Simulation summary

r2SCAN meta-GGA predicts that Co21B6Sb2 in Fm-3m, No. 225 has a total spin moment M_spin with spin–orbit coupling (SOC) of 24.35 μB per formula unit.
r2SCAN meta-GGA gives Zr2NiGa8 in P4/mmm, No. 123 an unscreened Drude plasma energy of 4.77 eV, a smallest principal value of unscreened ħω_p of 3.45 eV, a position of the lowest plasmon resonance of 15.22 eV, a −ε1/ε2 at 633 nm of 0.12, a solar absorptance of an opaque sample of 35 % and a luminous transmittance of a 10 nm thick film of 21 %.
PET-OMat-S (machine-learned potential) gives Rh4ZnGe2 in P4/mmm, No. 123 a minimum optical phonon frequency ω_min at the Γ point (imaginary modes negative) of 105.6 cm-1.
r2SCAN meta-GGA gives Sr2Zn3In in Fmmm, No. 69 a resistivity–mean free path product along the worst axis of 22.4 ×10⁻¹⁶ Ω m².
HSE06 + SOC gives conduction electrons in sodium hexafluoroantimonate(V) in Fm-3m, No. 225 a 300 K Seebeck coefficient when doped to 1e+18 carriers per cubic centimeter of -468 μV K⁻¹, a 300 K Seebeck coefficient when doped to 1e+19 carriers per cubic centimeter of -273 μV K⁻¹, a 300 K Seebeck coefficient when doped to 1e+20 carriers per cubic centimeter of -106 μV K⁻¹ and a 300 K Seebeck coefficient when doped to 1e+21 carriers per cubic centimeter of -26 μV K⁻¹.
r2SCAN+U predicts that Sr5La5CuNi4O20 in P1, No. 1 has a DOS at EF of 0.016 per eV per atom.
HSE06 hybrid DFT gives Tm3ScS6 in Ia-3, No. 206 (remark: 4f levels left out) a calculated lowest direct bandgap of 3.10 eV.
AM05 predicts that Hf_Sc in Sc2Ru3Ni in R-3m, No. 166 (1 in 8) has a DOS within ~0.4 eV of EF of 0.892 states/eV per atom.
r2SCAN+rVV10 gives Ni2GeSe3 in P-3m1, No. 164 an E_f of -0.27 eV/atom.
HSE06 hybrid DFT gives In_Al^{×} in ordered In0.75Al0.25Sb in P3m1, No. 156 (32-atom cell, from the pure elements) (remark: doubtful: it includes the strain energy of another functional's geometry) an E_form of -0.01 eV.
r2SCAN meta-GGA gives AlGeP in P3m1, No. 156 a maximum longitudinal piezoelectric stress coefficient of 0.10 C m⁻², a piezoelectric coefficient d33 maximized over crystal orientation of 0.7 pC/N, a max. shear d coefficient of 1.0 pC/N, a hydrostatic d coefficient magnitude of 0.3 pC/N, a maximum longitudinal g coefficient of 6.7 mV m/N and a largest squared electromechanical coupling coefficient for thickness vibration of 0.1 %.
HSE06 hybrid DFT gives Pb_Cu in MgCu2GeTe4 in I-42m, No. 121 (1 in 10) a calculated largest spacing between adjacent energy levels near the Fermi level of 0.748 eV and a calculated energy gap between occupied and unoccupied states of 0.000 eV.
r2SCAN+rVV10 gives C13H14F2N6O2 in P-1 a number of 2p electrons per carbon atom in filled states of 2.6, a VBM-referenced center of mass of the occupied C 2p partial DOS of -4.98 eV, a number of 1s electrons per hydrogen atom in filled states of 0.6, a VBM-referenced center of mass of the occupied H 1s partial DOS of -5.94 eV, a number of 2p electrons per oxygen atom in filled states of 4.9 and a VBM-referenced center of mass of the occupied O 2p partial DOS of -3.31 eV.
r2SCAN+rVV10 predicts that BaCaCdSb2 in Cmc21 (at 300 K) has a cubic anharmonic force as a percentage of the harmonic force at classical thermal displacements of 20, a percentage contribution of four-phonon processes to the scattering of heat-carrying phonons of 8 and a wave-like tunneling share of κL in percent of 5.
GGA-PBEsol predicts that the (100) surface plane of ScMo5 in C2/m, No. 12 (19.1 Å film) has a surface energy σ of 3.34 J/m^2.
r2SCAN meta-GGA gives Rb4CuCd3F12 in I4/mmm, No. 139 a density of states effective mass for electrons of 13 m_0, a 300 K effective density of conduction-band states NC of 1.2e+21 per cm³, a gap to the next-higher conduction band in the same spin channel of 1.44 eV, a spin splitting between the conduction band edges of 1.49 eV, an effective mass of a hole (m*h) of 3.7 m_0 and a hole density-of-states effective mass of 2.1 m_0.
r2SCAN meta-GGA predicts that PbMn2F6 in P-31m (on the lattice of PbCo2F6) (remark: doubtful) has a hole effective mass (harmonic mean over directions) of 3.116 m_0.
r2SCAN meta-GGA gives ordered Zr0.625Ti0.375N in P4/mmm, No. 123 an E_f of -1.89 eV/atom.
r2SCAN + SOC gives Rb2SnBr2Cl4 in I4/mmm, No. 139 a magnitude of the valence-band spin splitting of 0.00 meV, a coefficient α of the SOC-induced valence-band spin splitting of 0.00 eV Å, a conduction-band spin splitting of 0.00 meV and a spin-splitting parameter α of the conduction band of 0.00 eV Å.
r2SCAN meta-GGA predicts that a dilute Pd impurity in Ta48PdSi15 in P1, No. 1 has an enthalpy of solution of the dopant of 0.29 eV, a dopant solution enthalpy ΔH_sol at the solid solubility limit of 1.10 eV, a volume change per dopant atom of 4.0 Å3 and an Eb (solute–vacancy) of 0.12 eV.
r2SCAN meta-GGA gives La2IrO5 in I4/m, No. 87 (at 10 GPa) a volume of 13.9 A^3/atom.
r2SCAN meta-GGA predicts that Ra2InRuO6 in Fm-3m, No. 225 has a Ru-projected spin moment magnitude from a calculation with spin-orbit coupling of 1.55 μB.
r2SCAN meta-GGA predicts that TlHgVO5 in C2/c, No. 15 has an energy above the convex hull of 37 meV per atom, a cohesion energy of 4.10 eV/atom, a calculated density of 7.52 g/cm3 and a ΔHf (incl. SOC) of -1.402 eV/atom.
r2SCAN meta-GGA predicts that Y3AlN2 in P6_3/mmc, No. 194 has a rigidity modulus of 73 GPa and a modulus of elasticity of 180 GPa.
r2SCAN meta-GGA predicts that CaAg3Ga2 in Cmmm, No. 65 has a lightness in the CIE L*a*b* color space of 82, a CIELAB a* (+ red, − green) of 4, a color parameter b* of 0.00 and a metric chroma C*ab of 4.
r2SCAN+U with independent particles and r2SCAN+U's gap, at 589 nm gives spinel Cu2GeO4 in I41/amd an optical birefringence at λ = 589 nm (provided ħω is below the direct bandgap) of 0.488 and a refractive index n at 589 nm (below the direct band gap) of 2.40.
r2SCAN+U gives PbCo2(HPO4)(PO4)(OH)·H2O in P2_1/m, No. 11 a number of 1s electrons per hydrogen atom in filled states of 0.3, a VBM-referenced center of mass of the occupied H 1s partial DOS of -7.91 eV, a number of 3p electrons per phosphorus atom in filled states of 1.1, a VBM-referenced center of mass of the occupied P 3p partial DOS of -5.85 eV, a number of 2p electrons per oxygen atom in filled states of 5.1 and a VBM-referenced center of mass of the occupied O 2p partial DOS of -3.88 eV.
PET-OMat-S (machine-learned potential) gives La2AgAuIn2Ga4 in C2, No. 5 (+1.6% biaxial strain in the (001) plane) a minimum optical phonon frequency ω_min at the Γ point (imaginary modes negative) of 36.14 cm-1.
r2SCAN meta-GGA gives NpPtGa5 in P4/mmm, No. 123 a volume of 18.4 A^3/atom.
DD-RSH-CAM predicts that V_La in La4Si2O7S3 in I4_1/amd, No. 141 (site 16h at 0 0.01 0.34) (remark: further charges may be stable) has an Ec − ε(+3/+1) of 3.65 eV, an ε(+1/-3) − Ev of 1.52 eV and an Ec − ε(+1/-3) of 2.92 eV.
r2SCAN+D3(BJ)-ATM predicts that a freestanding sheet of ordered MoS1.5Te0.5 in C2/m, No. 12 (1 layer) (remark: doubtful) has an E_vac − E_CBM of 3.66 eV.
HSE06 hybrid DFT gives I-42d ZnSiAs2(100) on Fd-3m Ge(100), fit 3 (remark: this method missed its lab check) a valence band step from Ge to ZnSiAs2 of -0.38 eV and a conduction band step from Ge to ZnSiAs2 of 0.60 eV.